{"compound": "cubic Zn2Ge3O8", "space_group": "P4332", "system": "gap: own", "method": "r2SCAN, with independent particles", "maximum principal long-wavelength index of refraction": 1.93, "E0 (Wemple-DiDomenico model) [eV]": 9.1}